Calculations on the lithium iron tungsten oxide Li₄FeW₃O₁₂ (P2) with r2SCAN+U yield a mean net atomic charge of Li from Bader analysis of 0.91 e, a mean net atomic charge of Fe from Bader analysis of 1.51 e, a mean net atomic charge of W from Bader analysis of 3.16 e and a mean net atomic charge of O from Bader analysis of -1.22 e.

Calculations on Mg₃Zr₂TaZn₃Sn₃ (P-1) (P-1 order with 44% unlike pairs) with HSE06 yield a calculated band gap E_g of 0.00 eV.

Calculations on Sc₄Sb₂AsTe (P2/m) with r2SCAN yield a shear elastic modulus of 46.9 GPa, a Young's modulus E of 116 GPa, a ν of 0.24, a ρ of 5.38 g/cm³, a hydrostatic bulk modulus of 74.6 GPa and an A_U of 0.65.

With r2SCAN, we obtain for Mg2CrRh9 (P4/mmm) an ω_p of 4.14 eV, a root-mean-square Fermi velocity of 3.19 ×10⁵ m/s, a ρ·λ of 10.4 ×10⁻¹⁶ Ω m², a minimum plasma frequency of 3.54 eV, a ħω_p (max) of 4.41 eV and a figure of merit ρλ along the optimal transport axis of 9.22 ×10⁻¹⁶ Ω m².

With r2SCAN with HSE06 band edges, we obtain for an O vacancy in calcium bismuth gallium oxide Ca₂BiGaO₆ (P2₁/c) (site 4e at 0.26 0.7 0.05) (remark: further charges may be stable) an emission bandwidth at 300 K for hole capture by a center of charge +1 of 0.57 eV.

Calculations on the lithium scandium zirconium oxide LiScZr₂O₆ (R3) with HSE06 yield a heat of formation of -3.41 eV per atom.

With r2SCAN, we obtain for Sr₂CuO₂F (R-3m) a mean atomic volume of 18.3 Å3/atom.

With r2SCAN, we obtain for the yttrium hafnium tantalum nitride Y₂HfTaN₄ (P2/m) a PDOS(E_F) of yttrium 4d orbitals per eV per atom of Y of 0.28, a PDOS(E_F) of hafnium 5d orbitals per eV per atom of Hf of 0.38, a PDOS(E_F) of tantalum 5d orbitals per eV per atom of Ta of 0.80 and a PDOS(E_F) of nitrogen 2p orbitals per eV per atom of N of 0.093.

Calculations on the thallium praseodymium sulfide Tl₃PrS₃ (P2₁/m) with r2SCAN+rVV10 shifted to the HSE06 gap yield a zero-frequency electronic refractive index of 2.73, a high-frequency dielectric constant of 7.44, a refractive index at 589 nm of 3.11, a Δn(λ → ∞) of 0.074, a birefringence at a wavelength of 589 nm of 0.177 and a direct optical absorption onset E_onset at 1 μm⁻¹ of 2.26 eV.

Calculations on Pnma Ni2Si(001) on P21/c MoO2(100), fit 2 with r2SCAN+rVV10 yield a W_sep of 2.01 J/m2, a shortest distance across the interface of 1.68 Å and a Φ(Ni₂Si) − Φ(MoO₂) of 0.684 eV.

Calculations on TeO₃ (R-3c) (+2% uniaxial strain along [0001]) with PBEsol yield a lowest optical phonon frequency at Γ (imaginary shown as negative) of 194.9 cm⁻¹.

With r2SCAN+rVV10, we obtain for MoReS3Cl (P-1) a calculated minimum direct band gap of 0.55 eV.

Calculations on the lithium aluminum gallium iodide Li₂AlGaI₈ (C2) with PBEsol (remark: doubtful: it relaxed to a cell whose proportions differ from the given one's by over 8%) yield a mean atomic volume of 39.0 Å3/atom.

Calculations on the yttrium gold silicide Y₂Au₆Si₃ (P-62m) with r2SCAN yield a shear elastic modulus of 28.4 GPa, a Young's modulus E of 78.7 GPa, a ν of 0.38, a ρ of 11.3 g/cm³, a hydrostatic bulk modulus of 112 GPa and an A_U of 0.59.

Calculations on ZrTiAl intermetallic (Cmcm) with r2SCAN yield a mean Zr Bader volume of 18.9 Å^3, a mean Ti Bader volume of 14.6 Å^3 and a mean Al Bader volume of 22.6 Å^3.

Calculations on the thallium titanium oxide Tl₂Ti₄O₉ (C2/m) with r2SCAN yield an energy spacing of the two uppermost valence bands of 0.08 eV.

Calculations on negative charge carriers (e⁻) in neodymium copper oxide Nd₄Cu₂O₇ (C2/m) with r2SCAN + spin-orbit coupling yield a thermopower S with 1e+18 carriers/cm³ at 300 K of -402 μV/K, a thermopower S with 1e+19 carriers/cm³ at 300 K of -212 μV/K, a thermopower S with 1e+20 carriers/cm³ at 300 K of -68 μV/K and a thermopower S with 1e+21 carriers/cm³ at 300 K of -40 μV/K.

Calculations on the magnesium tin telluride MgSn₂Te₄ (C2/m) with r2SCAN+rVV10 shifted to the HSE06 gap yield a 589 nm refractive index along an indicatrix axis inclined at 12° to a of 4.14, a refractive index n for 589 nm light polarised at 33° to the c axis of 4.06 and a RI at 589 nm (along b) of 4.12.

With MACE-MPA-0 (machine-learned potential), we obtain for Nb₄Co₄Ga₂BiSb (I-4) a lowest optical phonon frequency at Γ (imaginary shown as negative) of 95.89 cm⁻¹.

Calculations on the calcium titanium iridium oxide Ca₂TiIrO₆ (P2₁/c) with r2SCAN yield a ρ of 6.13 g/cm³, a decomposition energy (negative if stable) of 17 meV per atom and an E_coh of 5.96 eV per atom.

Calculations on K₂IrCl₅·H₂O (Pnma) with r2SCAN yield an electron mass parallel to the b-axis of 0.53 m0, a conduction-band effective mass along a of 1.3 m0 and a c-axis electron effective mass of 1.4 m0.

With r2SCAN, we obtain for Ba4LuRe2O12 (R-3m) a Ba 5p electron count per atom (filled states) of 5.9, a centroid of the occupied Ba 5p PDOS (E_F = 0) of -13.13 eV, a Lu 5d electron count per atom (filled states) of 1.3, a centroid of the occupied Lu 5d PDOS (E_F = 0) of -4.84 eV, a Lu 4f electron count per atom (filled states) of 14 and a centroid of the occupied Lu 4f PDOS (E_F = 0) of -3.97 eV.

With PBEsol, we obtain for the lanthanum iron zinc oxide La₂FeZnO₆ (R-3) (at 5 GPa) a lowest optical phonon frequency at Γ (imaginary shown as negative) of 63.47 cm⁻¹.

With r2SCAN+rVV10, we obtain for Ba₂AgAl intermetallic (R3m) an imaginary part of the interband dielectric function at 0.5 eV of 49, an imaginary part of the interband dielectric function at 0.75 eV of 32, an imaginary part of the interband dielectric function at 1 eV of 34, an imaginary part of the interband dielectric function at 1.25 eV of 25, an imaginary part of the interband dielectric function at 1.5 eV of 17 and an imaginary part of the interband dielectric function at 2 eV of 7.5.